Calculated properties

Ga2RhNi (No. 123) by r2SCAN meta-GGA => unit cell volume (4 atoms) 51.04 Å³
rocksalt NbC by DFT (PBE) => unit-cell volume 89.80 Å³, number of atoms in the cell 8
Au2K2Cs (No. 36) by r2SCAN meta-GGA => volume of the unit cell 801.9 Å³, number of atoms in the cell 20
MgSc4CdAl2 (R-3m) by DFT-LDA => cell volume (hexagonal axes) 467.1 Å³, number of atoms in the cell 24
Mg2Pd3Sn2 (R3m) by PET-OMAD-S (machine-learned potential) => conventional cell volume (hexagonal axes, 21 atoms) 380.1 Å³, volume per atom 18.10 Å³
Sn2Cu3S2 (No. 166) by DFT (PBEsol) => cell volume (hexagonal axes) 360.1 Å³, number of formula units Z 3, volume per atom 17.15 Å³
WCrFeAl (F-43m) by r2SCAN meta-GGA => volume of the conventional unit cell 204.4 Å³, number of atoms in the cell 16, volume per atom 12.78 Å³
Cu3Y3Cd2Mg (No. 38) by r2SCAN meta-GGA => volume of the unit cell (18 atoms) 375.2 Å³
SnGeSi2O8 (No. 44) by DFT (PBEsol) => unit cell volume 223.8 Å³, number of formula units Z 2
GaYI (No. 164) by r2SCAN+D4 => unit cell volume 173.7 Å³, number of atoms in the cell 6
GeScInSe4 (I-4m2) by DFT (PBEsol) => cell volume V (14 atoms) 329.3 Å³, volume per atom 23.52 Å³
B2 InPd by r2SCAN meta-GGA => unit cell volume 35.02 Å³, number of atoms in the cell 2
Ta3Li2N5 (No. 12) by r2SCAN meta-GGA => unit cell volume (Z = 4) 396.7 Å³
Ni3Nd4O8 (No. 139) by r2SCAN+U => unit cell volume 396.6 Å³, number of formula units Z 2
AlFe5Ti6 (No. 71) by DFT (PBEsol) => unit cell volume 309.9 Å³, number of formula units Z 2
Al3InRh4 (No. 123) by PET-OMAD-S (machine-learned potential) => cell volume 111.5 Å³, number of formula units Z 1, volume per atom 13.93 Å³